{"formula": "Ba2LaF7", "sg": "P21/c", "xc": "DFT-r2SCAN", "VB1–VB2 splitting [eV]": 0.00}
{"formula": "FeInO6Te", "sg": "P42nm", "xc": "r2SCAN+U", "per-axis rms displacement of Fe atoms from equilibrium at 298 K [angstrom]": 0.064, "per-axis rms displacement of In atoms from equilibrium at 298 K [angstrom]": 0.063, "per-axis rms displacement of Te atoms from equilibrium at 298 K [angstrom]": 0.051, "per-axis rms displacement of O atoms from equilibrium at 298 K [angstrom]": 0.076}
{"formula": "Br3CsNi", "sg": "P63/mmc", "xc": "DFT-HSE06", "maximum absolute local magnetic moment on Ni (atomic-sphere integration) [Bohr magnetons]": 1.64}
{"formula": "Au5Cu4(001) slab", "sg": "I4/mmm", "case": "t_film = 7.3 Å", "xc": "DFT-PBEsol", "remark": "doubtful: the k-mesh, or the interpolation on it, may be too coarse", "vacuum work function [eV]": 4.81}
{"formula": "BiSc3S6", "sg": "P21/m", "case": "at 300 K", "xc": "DFT-r2SCAN", "third-order force as a percentage of the second-order force for classical thermal displacements": 17, "percentage contribution of four-phonon processes to the scattering of heat-carrying phonons": 10, "percentage contribution of tunneling to thermal conductivity": 24}
{"formula": "MoS2Se4Te2W3", "sg": "P3m1", "xc": "r2SCAN+rVV10", "stiffness coefficient c11 [GPa]": 191, "stiffness coefficient c12 [GPa]": 47.2, "stiffness coefficient c13 [GPa]": 11.5, "stiffness coefficient c33 [GPa]": 50.6, "stiffness coefficient c44 [GPa]": 16.4, "stiffness coefficient c14 [GPa]": -0.2}
{"formula": "Ca5O13V3", "sg": "P63/m", "case": "at 300 kelvin", "xc": "DFT-r2SCAN", "median free path ℓ of the phonons that carry heat [nm]": 4.7, "median group velocity of heat-carrying phonons [km s⁻¹]": 2.3, "thermal-conductivity-weighted median phonon lifetime [ps]": 2.2}
{"formula": "Ge2As2Te5(0001) (P-3m1)/HfO2(100) (Pca21)", "xc": "r2SCAN+rVV10 with HSE06 band edges", "valence-band offset (Ge2As2Te5 minus HfO2) [eV]": 3.47, "conduction-band offset (Ge2As2Te5 minus HfO2) [eV]": -2.12}